Within spin-polarised G0W0@HSE06, CrKSe [P4/nmm] (start: HSE06) is found to have a separation between the conduction band edge and the lowest unoccupied d level in G₀W₀ starting from HSE06 of 3.03 eV.
Within spin-polarised G0W0@HSE06, AsCrO4 [I41md] (start: HSE06) is found to have a separation between the conduction band edge and the lowest unoccupied d level in G₀W₀ starting from HSE06 of 2.44 eV.
CrGaO6V2 [R3] (start: HSE06) was studied in spin-polarised G0W0@HSE06, where its separation between the conduction band edge and the lowest unoccupied d level in G₀W₀ starting from HSE06 equals 0.00 eV.
CrLaO3 [R-3c] was studied in spin-polarised G0W0@HSE06, where its separation between the conduction band edge and the lowest unoccupied d level in G₀W₀ starting from HSE06 equals 0.00 eV.
LiCo2O4 [P2/m] was studied in spin-polarised G0W0@HSE06, where its separation between the conduction band edge and the lowest unoccupied d level in G₀W₀ starting from HSE06 equals 0.00 eV.